First-principles data

According to r²SCAN+rVV10, CdBa2Cl2F4 in Ccce has a calculated bandgap of 4.46 eV. At the r²SCAN+rVV10 level, KNaNb2O4 in R-3m shows a ΔEf of -2.43 eV per atom. According to DFT-PBEsol, ZnCdMgS3 in P3m1 has a calculated bandgap of 1.69 eV. According to DFT-r2SCAN, Al2TiGe in I4/mmm has a ρ of 4.67 g/cm³, an E_hull (compound itself excluded from the hull) of 25 meV atom⁻¹, an energy of cohesion of 4.32 eV per atom and a DOS at the Fermi level of 0.44 per eV per atom.